Simulation summary

We ran SevenNet-0 (machine-learned potential) on trigonal TiCrC [P3m1] and found that its volume of the unit cell is 34.54 Å³ and its number of atoms in the cell is 3. We ran PET-OMat-S (machine-learned potential) on cubic Ba2ZrPbO6 [Fm-3m] and found that its volume of the unit cell (Z = 4) is 629.9 Å³. We ran DFT-PBEsol on cubic vacancy-ordered double perovskite Rb2SnI6 and found that its volume of the unit cell is 1506 Å³, its number of atoms in the cell is 36 and its volume per atom is 41.84 Å³. When monoclinic SnPtS4 [C2/m] is calculated with PBE+D3(BJ), the volume of the unit cell is 500.3 Å³ and the number of atoms in the cell is 24. When orthorhombic CoRh [Cmcm] is calculated with PET-OMat-S (machine-learned potential) (remark: not the ground state), the volume of the unit cell is 101.9 Å³, the number of formula units Z is 4 and the volume per atom is 12.74 Å³. We ran SevenNet-l3i5 (machine-learned potential) on tetragonal TiW3Co8 [P-4m2] and found that its volume of the unit cell is 145.7 Å³ and its number of formula units Z is 1. We ran rVV10 on rock salt TiC and found that its volume of the unit cell (Z = 4) is 82.80 Å³. We ran DFT (r2SCAN) on tetragonal La4Rh3Ga16 [P4/mmm] and found that its volume of the unit cell (Z = 1) is 448.3 Å³. When triclinic Li2ZnSnS3Se [P1] is calculated with DFT (r2SCAN), the volume of the unit cell is 177.2 Å³ and the number of atoms in the cell is 8. We ran r2SCAN+rVV10 on cubic Ca4As3 [I-43d] and found that its volume of the unit cell (28 atoms) is 701.1 Å³. We ran DFT (r2SCAN) on orthorhombic WTa3C4 [Amm2] and found that its volume of the unit cell is 218.1 Å³, its number of atoms in the cell is 16 and its volume per atom is 13.63 Å³. When B2AsP [I-42d] is calculated with r2SCANh, the volume of the unit cell is 200.8 Å³ and the number of formula units Z is 4.